Simulation summary

Within r²SCAN+U+rVV10, Cs2SnVBr6 (Fm-3m, #225) is found to have a me* of 1.10 m0.
Within HSE06 hybrid DFT, NdAl3(BO3)4 (R32) (remark: 4f levels left out) is found to have a theoretical minimum vertical gap between the valence and conduction bands of 7.22 eV.
Within PET-OMat-S (machine-learned potential), Ir2CoNi (I-4m2) is found to have a Hill shear modulus of 127.0 GPa, an aggregate Young's modulus Y (VRH) of 323.6 GPa, a stiffness matrix element C11 of 342.8 GPa, a stiffness matrix element C12 of 191.2 GPa, a stiffness matrix element C13 of 174.9 GPa and a stiffness matrix element C33 of 384.8 GPa.
Within MACE-MPA-0 (machine-learned potential), a B_Si center in Cs2SiF6 (Fm-3m, #225) (sublattice concentration 1/4) is found to have a substitution energy of 6.04 eV.
LaAgOSe (P4/nmm, #129) was studied in r2SCAN meta-GGA, where its K0 equals 74 GPa.
Within r2SCAN meta-GGA, SrCu2Al5 (Immm, #71) is found to have a L* value of 83, a CIELAB a* (+ red, − green) of -3, a CIELAB b* of -2 and a CIE 1976 a,b chroma of 4.
the interface between Rh(001) and SrO-ended SrTiO3(001) was studied in r²SCAN+rVV10 (remark: this method failed a lab check: a work of adhesion's change between two substrates), where its interfacial cleavage energy equals 1.22 J/m2, its effective work of adhesion min(W_sep, 2γ_metal) equals 1.22 J/m2 and its equilibrium wetting angle θeq equals 127 degrees.
Sc2RuPt (Fm-3m, #225) was studied in r2SCAN meta-GGA, where its V/N equals 16.8 Å³/atom.
TiRe on ZnO(000-1) was studied in r2SCAN meta-GGA, where its interfacial energy σ equals -1.61 J/m2.
LiMnInF6 (P42nm) was studied in r²SCAN+U, where its hull distance equals 16 meV per atom and its crystallographic density Dx equals 4.28 g cm⁻³. In experiments on LiMnInF6 (hexagonal, LiFeInF6 type), the density is 4.45 g/cm³ (directly measured density).
Within HSE06 hybrid DFT, L12 MnNi3 (Pm-3m, #221) (uniaxially strained by +2% along [110], zero transverse strain) (remark: without LO-TO splitting) is found to have a top zone-centre optical mode of 281 1/cm.
Within r2SCAN meta-GGA, NdCdSn (I4/mmm, #139) (remark: 4f levels left out) is found to have a theoretical E_gap of 0.00 eV.